| formula | symmetry | functional | result |
|---|---|---|---|
| HfTiMnCo | F-43m | DFT (r2SCAN) | plasma frequency 3.34 eV; rms Fermi velocity 4.36 ×10⁵ m/s; resistivity times mean free path 20.4 ×10⁻¹⁶ Ω m² |
| Hf2Ti3As2 | C2/m | DFT (r2SCAN) | resistivity times mean free path along worst axis 40.2 ×10⁻¹⁶ Ω m² |